The (001) surface of tetragonal Mo2TaTi2 [I4/mmm] was studied in r2SCAN meta-GGA, where its r2SCAN molecular adsorption energy of H2O equals -0.79 eV.